Computed values

compound	symmetry	method	surface energy γ [J/m²]
hexagonal Zr$_3$S$_2$(10$\bar{1}$0)	P6$_3$/mmc	r2SCAN	1.68